| Formula | Symmetry | Method | Remark | Result |
|---|---|---|---|---|
| BiYO$_3$ | P3m1, #156 | PBE | - | unit cell volume (Z = 1) 74.03 Å³ |
| Ti$_2$VCu$_3$ | P3m1, #156 | LDA | - | unit cell volume 76.23 Å³; number of formula units Z 1; volume per atom 12.70 Å³ |
| Sb$_2$FeAlO$_6$ | C2/m, #12 | PBEsol | - | unit cell volume 220.1 Å³; number of atoms in the cell 20 |
| lead metastannate | R$\bar{3}$, #148 | MACE-MPA-0 (machine-learned potential) | doubtful: it relaxed to a cell whose proportions differ from the given one's by over 8% | unit-cell volume (hexagonal axes, Z = 6) 581.8 Å³ |
| ScZr$_2$Sb | P4$_2$/mmc, #131 | PBEsol | - | volume of the unit cell 171.1 Å³; number of formula units Z 2 |
| AgHg2AlSe2S2 | P1 | PET-OMAD-S (machine-learned potential) | - | conventional cell volume 392.5 Å³; number of atoms in the cell 16 |
| Co$_4$Mn$_3$ | R$\bar{3}$m, #166 | SevenNet-l3i5 (machine-learned potential) | - | volume of the unit cell (hexagonal axes, 21 atoms) 221.0 Å³ |
| Zn3Ga | P-1 | PET-OMat-S (machine-learned potential) | - | cell volume 65.36 Å³; number of formula units Z 1 |
| LuRuB | P-62m | PET-OMAD-S (machine-learned potential) | - | volume of the conventional unit cell 122.9 Å³; number of formula units Z 3 |
| Ta$_3$W$_2$Ge$_3$C | P6$_3$/mcm, #193 | r2SCAN | - | volume of the conventional unit cell (Z = 2) 262.6 Å³; volume per atom 14.59 Å³ |
| Cr$_2$Re | Fd$\bar{3}$m, #227 | r2SCAN | - | unit cell volume (24 atoms) 296.9 Å³ |
| Ca$_4$SnTe$_5$ | I4/m, #87 | r2SCAN+rVV10 | - | conventional cell volume 642.0 Å³; number of atoms in the cell 20 |
| NbMo$_2$SiC$_4$ | P3m1, #156 | HSE06 | - | cell volume V (Z = 1) 96.52 Å³ |
| Li$_2$Pt$_3$S$_4$ | Immm, #71 | r2SCAN | - | unit-cell volume 308.0 Å³; number of formula units Z 2 |
| C3H5P3O8 | Cmc21 | SevenNet-l3i5+D3(BJ) (machine-learned potential) | - | volume of the conventional unit cell (76 atoms) 767.1 Å³ |
| ordered Ta$_{0.75}$Nb$_{0.25}$N | P3m1, #156 | PBE | - | cell volume V 105.4 Å³; number of atoms in the cell 8 |
| Sc$_4$CP$_2$ | I4/mmm, #139 | WC | - | unit-cell volume 243.9 Å³; number of formula units Z 2 |
| ordered Sn$_{0.5}$Ge$_{0.5}$ | R$\bar{3}$m, #166 | PET-OMat-S (machine-learned potential) | - | conventional cell volume (hexagonal axes) 364.8 Å³; number of atoms in the cell 12; volume per atom 30.40 Å³ |
| Ni12Zn9Sn2Ge | Cm | r2SCAN | - | unit cell volume 589.4 Å³; number of atoms in the cell 48; volume per atom 12.28 Å³ |
| BaSr$_2$MgSi$_2$O$_8$ | P$\bar{3}$m1, #164 | r2SCAN | - | volume of the conventional unit cell 183.5 Å³; number of formula units Z 1 |
| Ba2Cu2HfSe4S | Cm | r2SCAN | - | volume of the unit cell (Z = 2) 492.3 Å³ |
| Li$_4$NI | R$\bar{3}$m, #166 | PET-MAD-S 1.6 (machine-learned potential) | - | conventional cell volume (hexagonal axes, Z = 3) 281.8 Å³ |
| BiCdSe$_2$I | C2/m, #12 | r2SCAN+rVV10 | - | conventional cell volume 582.4 Å³; number of formula units Z 4 |
| Ge$_7$S$_5$SeTe | R3m, #160 | MACE-MPA-0 (machine-learned potential) | - | cell volume V (hexagonal axes, 42 atoms) 946.6 Å³ |
| VNiSi | F-43m | LAK | - | unit cell volume 166.5 Å³; number of atoms in the cell 12; volume per atom 13.87 Å³ |
| Fe$_5$Sn | P$\bar{3}$m1, #164 | PBEsol | - | volume of the unit cell 74.58 Å³; number of formula units Z 1 |
| molybdenum monocarbide | P6$_3$/mmc, #194 | PBEsol | - | unit cell volume 40.94 Å³; number of atoms in the cell 4; volume per atom 10.23 Å³ |
| Cu2ZrPd | P4/mmm | PBEsol | - | cell volume (4 atoms) 58.97 Å³; volume per atom 14.74 Å³ |
| NaIO4 | P21212 | r2SCAN | - | volume of the unit cell (Z = 2) 150.2 Å³; volume per atom 12.52 Å³ |
| ScPd$_5$Sb | P4/mmm, #123 | AM05 | - | volume of the conventional unit cell (Z = 1) 117.0 Å³; volume per atom 16.71 Å³ |
| BaNi3Li2 | P6/mmm | PBEsol | - | volume of the unit cell 90.70 Å³; number of atoms in the cell 6 |
| Sn2Zn3As2O2 | I4/mmm | PBEsol | - | unit cell volume 297.5 Å³; number of formula units Z 2 |